Calculated properties

DFT-r2SCAN run on Ta4MnFe2Co3Si2 (Amm2) (remark: the magnetic order is undecided) finished: largest site-resolved magnetic moment = 2.18 μB, magnetisation μ0M = 0.00 T, absolute value of the spin polarization at EF = 0.00 %, E(lowest non-FM order) − E(FM) = -3 meV per magnetic atom
r2SCAN+rVV10 run on Pa2N3Cl (C2/m), at 300 K finished: median free path of the heat carriers = 41 nm, median phonon group velocity (heat-carrying modes) = 2.4 km/s, median lifetime of heat-carrying phonons = 15 ps
optB86b-vdW run on GaZr2S4 (P2/m, #10) finished: E_f = -1.45 eV per atom
DFT-HSE06 run on SnMn2CaO6 (R3, #146) finished: theoretical E_LUMO − E_HOMO = 2.118 eV, maximum atom-resolved spin moment = 4.325 μB
r2SCAN+rVV10 shifted to the HSE06 gap run on AgPS4 (P-1, #2) finished: index of refraction at 31° to the a-axis for a wavelength of 589 nm = 2.30, refractive index n at 53° from [010] (λ = 589 nm) = 2.67, index of refraction at 589 nm for light polarized 38° from the c-axis = 5.21
r2SCAN+rVV10 run on TiCo2Se3 (P2_1/m, #11) finished: mean Co Bader volume = 12.2 Å³, mean Ti Bader volume = 9.8 Å³, mean Se Bader volume = 27.6 Å³
r2SCAN+rVV10 run on GaInZnTe3S (P1, #1) finished: elastic shear modulus = 20.1 GPa, E = 50.8 GPa, Poisson ratio = 0.26, mass density = 5.34 g/cm³, K = 35.4 GPa, universal anisotropic index = 1.2
DFT-r2SCAN run on Ga2AsSb(110) contacted by WNi4 finished: areal energy density of the interface = 0.75 J m-2
DFT-r2SCAN run on lithium triniobate (C2/c, #15) finished: convex hull distance ΔE_hull = 0.0 meV per atom, cohesive energy Ec = 6.50 eV per atom, mass density = 4.98 g/cm³
r2SCAN+rVV10 run on TiPu3K4Te8 (R-3m, #166) finished: mean K Bader volume = 22.5 Å³, mean Pu Bader volume = 23.4 Å³, mean Ti Bader volume = 13.1 Å³, mean Te Bader volume = 48.4 Å³
r2SCAN with spin–orbit coupling run on InScSr2S5 (Cmc2_1, #36), hole transport finished: thermopower at 300 K for a doping level of 1e+18 cm⁻³ = 511 μV/K, thermopower at 300 K for a doping level of 1e+19 cm⁻³ = 316 μV/K, thermopower at 300 K for a doping level of 1e+20 cm⁻³ = 150 μV/K, thermopower at 300 K for a doping level of 1e+21 cm⁻³ = 57 μV/K
DFT-r2SCAN run on AuPt3Sr2Sb4 (P-4m2, #115) finished: principal component of the electric field gradient at the strontium site = -0.89 ×10²¹ V/m², ηQ(Sr) = 0.67, magnitude of the Sr quadrupole coupling constant = 6.58 MHz, highest ν_NQR(Sr) = 1.06 MHz